Computed values

Formula, Space group, System, Theory, Result
VHfTaO6, P42nm, -, HSE06 hybrid DFT, largest local magnetic moment (spin contribution) 1.668 Bohr magnetons
Ca2V3O8, C2/m, under biaxial strain of -1.5% in the (001) plane, r2SCAN meta-GGA, largest local magnetic moment (spin contribution) 0.876 Bohr magnetons; E(ε) − E(0) 13.00 meV per atom; average in-plane stress (σxx + σyy)/2 (tensile > 0) -2.822 GPa
SrFeCr2O8, P-3m1, +2% uniaxial deformation along [11-20], HSE12s, largest local magnetic moment (spin contribution) 4.250 Bohr magnetons
SnSi11, P31m, "neutral Si vacancy (V_{Si}) (site 5 of 5), 36 atoms per supercell", PBE0, largest local magnetic moment (spin contribution) 0.178 Bohr magnetons